{"formula": "MnSi (zero magnetic field)", "source": "lab-measured", "Sommerfeld coefficient [mJ/(mol K²)]": 36}
{"formula": "Ti (P63/mmc, hcp, critically evaluated)", "source": "lab-measured", "Sommerfeld coefficient [mJ/(mol K²)]": 3.3}
{"formula": "Mo (natural isotopic composition)", "source": "lab-measured", "Sommerfeld coefficient [mJ/(mol K²)]": 1.8}
{"formula": "V", "source": "lab-measured", "Sommerfeld coefficient [mJ/(mol K²)]": 9.9}
{"formula": "Nb3Al (Pm-3n, A15)", "source": "lab-measured", "Sommerfeld coefficient [mJ/(mol K²)]": 43}
{"formula": "CeIn3 (cubic)", "source": "lab-measured", "Sommerfeld coefficient [mJ/(mol K²)]": 130}
{"formula": "TaC0.95 (Fm-3m, B1)", "source": "lab-measured", "Sommerfeld coefficient [mJ/(mol K²)]": 2.9}
{"formula": "Ag (low temperature)", "source": "lab-measured", "Sommerfeld coefficient [mJ/(mol K²)]": 0.7}
{"formula": "CePdAl (in 7 T along c, 4f part, extrapolated to 0 K)", "source": "lab-measured", "Sommerfeld coefficient [mJ/(mol K²)]": 134}
{"formula": "ZrZn2 (Fd-3m, MgCu2 type)", "source": "lab-measured", "Sommerfeld coefficient [mJ/(mol K²)]": 38}
{"formula": "Nb0.118Mo0.313Ru0.398Rh0.071Pd0.100 (hcp)", "source": "lab-measured", "Sommerfeld coefficient [mJ/(mol K²)]": 3.4}
{"formula": "CeAl3 (normal state, extrapolated to 0 K)", "source": "lab-measured", "Sommerfeld coefficient [mJ/(mol K²)]": 1620}
{"formula": "CeNiGe3", "source": "lab-measured", "Sommerfeld coefficient [mJ/(mol K²)]": 34}
{"formula": "Cu (fcc)", "source": "lab-measured", "Sommerfeld coefficient [mJ/(mol K²)]": 0.69}
{"formula": "Ce(Rh0.55Ru0.45)2Si2 (low-temperature C/T)", "source": "lab-measured", "Sommerfeld coefficient [mJ/(mol K²)]": 600}
{"formula": "Ti0.4V0.6 (Im-3m, bcc)", "source": "lab-measured", "Sommerfeld coefficient [mJ/(mol K²)]": 11}
{"formula": "CeAl2 (cubic)", "source": "lab-measured", "Sommerfeld coefficient [mJ/(mol K²)]": 135}
{"formula": "Zr0.87Hf0.13Zn2 (Fd-3m, cubic Laves, MgCu2 type, zero magnetic field)", "source": "lab-measured", "Sommerfeld coefficient [mJ/(mol K²)]": 38}
{"formula": "ZrGa3 (I4/mmm, tetragonal)", "source": "lab-measured", "Sommerfeld coefficient [mJ/(mol K²)]": 2.5}
{"formula": "Ni0.95S (P63/mmc, NiAs type)", "source": "lab-measured", "Sommerfeld coefficient [mJ/(mol K²)]": 7}
{"formula": "Ta", "source": "lab-measured", "Sommerfeld coefficient [mJ/(mol K²)]": 6}
{"formula": "Ni3Ga (Pm-3m, Cu3Au type)", "source": "lab-measured", "Sommerfeld coefficient [mJ/(mol K²)]": 24}
{"formula": "NbC0.908 (pressed powder)", "source": "lab-measured", "Sommerfeld coefficient [mJ/(mol K²)]": 2.5}
{"formula": "WC", "source": "lab-measured", "Sommerfeld coefficient [mJ/(mol K²)]": 0.79}